DFT results

BiMnCsCl6 (P312), neutral Cl self-interstitial, simulation box of 27 atoms by TASK -> net spin moment of the cell 14 μB, largest spin moment on one atom 4.632 μB